Calculated properties

monoclinic Ca7Cu17O24 in Pm by r²SCAN -> energy above hull 48 meV/atom, cohesive energy 4.56 eV/atom, density 5.07 g/cm³
Sc6C3S in P21/m by r²SCAN -> states at the Fermi level per eV per atom of its element (Sc 3d) 0.46, states at the Fermi level per eV per atom of its element (C 2p) 0.044, states at the Fermi level per eV per atom of its element (S 3p) 0.022
monoclinic Ni3Sn4(20-1)/1T'-MoTe2(001) interface by r²SCAN+rVV10 -> work of separation 0.754 J/m², shortest distance across 2.54 Å, contact potential -0.311 eV
trigonal lanthanum lutetium oxide in P3m1 by GGA-PBEsol -> mean electron mass 1.07 m_e
Ta3N5 in Cmcm, +0.75% biaxial strain in the (010) plane by GGA-PBEsol -> lowest optical phonon at the zone centre (negative if imaginary) 83.99 cm⁻¹, mean lattice thermal conductivity at 300 K 12.09 W/(m K), mean lattice thermal conductivity at 300 K with a single isotope of each element 12.09 W/(m K)
melt-quenched amorphous In2O3–ZnO–Ga2O3 (47.2 mol% In2O3, 42.5 mol% ZnO, 10.2 mol% Ga2O3) by r²SCAN+rVV10 (remark: a learned potential made the glass; this method failed its lab check; its conductivities tend to be low) -> Allen-Feldman thermal conductivity (600 K) 0.865 W/(m K)
orthorhombic Mg2ZnIn in Cmmm, in the unit cell of Mg2AuIn by WC -> theoretical band gap 0.0 eV
hcp silver by r²SCAN -> plasma energy 9.3 eV, root mean square Fermi speed 1.46 ×10⁶ m/s, states of both spins at Fermi level 0.26 per eV per atom, electron phonon coupling lambda 0.15, transport electron phonon coupling 0.14, phonon energy below which half of the transport coupling lies 12 meV; vs measured: Ag (Fm-3m): plasma energy = 9.1 eV (Drude, interband term separate), electron–phonon coupling constant = 0.11 (tunnelling)
tetragonal RbTl2MnCl5 in I4/mcm by r²SCAN+U+rVV10 shifted to the HSE06 gap -> refractive index at 589 nm (across c) 1.99, refractive index at 589 nm (along c) 1.95
tetragonal Ba2Pt3CuSn4 in P-4m2, P = 0.5 GPa by r²SCAN -> density of states within about 0.2 eV of the Fermi level 0.472 states/eV per atom
monoclinic Sn2GeS4 in P2_1/c by r²SCAN+rVV10 -> nearest neighbours (Ge–S) 2.19 Å, nearest neighbours (Sn–S) 2.65 Å
rhombohedral FeCo6Pt12 in R-3 by r²SCAN -> states at the Fermi level per eV per atom of its element (Fe 3d) 0.48, states at the Fermi level per eV per atom of its element (Co 3d) 0.97, states at the Fermi level per eV per atom of its element (Pt 5d) 0.58